DFT results

[PBEsol] PbRu2ZrO6 in P4/mmm: unit cell volume = 115.8 Å³, number of atoms in the cell = 10
[rMS-RPBEl] NaAgIn2S2Te2 in C2: unit cell volume (Z = 2) = 498.5 Å³, volume per atom = 31.15 Å³